ZrKS$_2$ in R$\bar{3}$m / r²SCAN+rVV10 / total moment μ$_{tot}$: 0.00 μB per formula unit
Sr2Si5N8 in Cc / r²SCAN / magnetic moment: 0.00 μB per formula unit
manganese(II) chromite in Fd$\bar{3}$m / MS2 / total spin moment per formula unit: 1.00 μB
AlMn$_2$TaC$_2$ in P6$_3$/mmc / r²SCAN / magnetic moment: 0.00 μB per formula unit